DFT results

Calculations on LaOS [Cmce] with Boltzmann equation in PBEsol yield a mean phonon contribution to the thermal conductivity κ_ph (300 K, PBEsol) of 5.13 W/m·K.